{"compound": "Ga9Cu2Ca3", "space_group": "Immm", "method": "DFT-r2SCAN", "elastic constant (C11) [GPa]": 140, "elastic constant (C12) [GPa]": 52.3, "elastic constant (C13) [GPa]": 29.3, "elastic constant (C33) [GPa]": 133}
{"compound": "Al4AuIrSr2", "space_group": "Amm2", "method": "DFT-r2SCAN", "elastic constant (C11) [GPa]": 117, "elastic constant (C12) [GPa]": 51.8, "elastic constant (C13) [GPa]": 31.7, "elastic constant (C22) [GPa]": 151, "elastic constant (C23) [GPa]": 24.7, "elastic constant (C33) [GPa]": 84.0}
{"compound": "CaMg", "space_group": "Pm-3m", "method": "DFT-r2SCAN", "elastic constant (C11) [GPa]": 34.8, "elastic constant (C12) [GPa]": 22.5, "elastic constant (C44) [GPa]": 28.8}
{"compound": "Ru2Rh", "space_group": "C2/m", "method": "DFT-r2SCAN", "elastic constant (C46) [GPa]": 18.7}
{"compound": "Ca3Co3N5", "space_group": "P-1", "method": "DFT-r2SCAN", "elastic constant (C45) [GPa]": 6.0, "elastic constant (C46) [GPa]": -13.4, "elastic constant (C56) [GPa]": -5.8}
{"compound": "ordered CaPt2Sn0.5Ge1.5", "space_group": "P-4m2", "method": "DFT-r2SCAN", "elastic constant (C11) [GPa]": 148, "elastic constant (C12) [GPa]": 70.9, "elastic constant (C13) [GPa]": 112, "elastic constant (C33) [GPa]": 172, "elastic constant (C44) [GPa]": 33.0, "elastic constant (C66) [GPa]": 8.0}
{"compound": "Mg3SeS2", "space_group": "Cc", "method": "DFT-r2SCAN", "elastic constant (C46) [GPa]": -9.0}
{"compound": "OsK4O4", "space_group": "C2/m", "method": "DFT-r2SCAN", "elastic constant (C44) [GPa]": 17.4, "elastic constant (C55) [GPa]": 20.2, "elastic constant (C66) [GPa]": 6.3, "elastic constant (C15) [GPa]": 8.7, "elastic constant (C25) [GPa]": 4.9, "elastic constant (C35) [GPa]": 16.0}